{"compound": "Fe₃PtNi₃", "space_group": "I4mm, No. 107", "method": "PBEsol", "remark": "doubtful: it relaxed to a cell whose proportions differ from the given one's by over 8%", "single-crystal elastic constant C13 [GPa]": 188.6, "single-crystal elastic constant C33 [GPa]": 271.8, "single-crystal elastic constant C44 [GPa]": 92.31, "largest single-site spin moment (m_max) [Bohr magnetons]": 2.728, "ν_VRH": 0.345, "polycrystalline longitudinal sound velocity [km s⁻¹]": 5.401}
{"compound": "NbGaF₆", "space_group": "P312, No. 149", "method": "PBEsol", "single-crystal elastic constant C13 [GPa]": 10.42, "single-crystal elastic constant C33 [GPa]": 21.51, "single-crystal elastic constant C44 [GPa]": 7.98, "ν_VRH": 0.373, "polycrystalline longitudinal sound velocity [km s⁻¹]": 2.047, "transverse wave speed c_T in a polycrystalline solid [km s⁻¹]": 0.920}
{"compound": "TaPt", "space_group": "P4/nmm", "method": "PBEsol", "single-crystal elastic constant C13 [GPa]": 192.3, "single-crystal elastic constant C33 [GPa]": 373.6, "single-crystal elastic constant C44 [GPa]": 134.8, "ν_VRH": 0.344}
{"compound": "AuGeP", "space_group": "R3m, No. 160", "method": "PBEsol", "single-crystal elastic constant C13 [GPa]": 41.63, "single-crystal elastic constant C33 [GPa]": 345.8, "single-crystal elastic constant C44 [GPa]": 14.31, "ν_VRH": 0.302, "polycrystalline longitudinal sound velocity [km s⁻¹]": 3.947, "transverse wave speed c_T in a polycrystalline solid [km s⁻¹]": 2.101}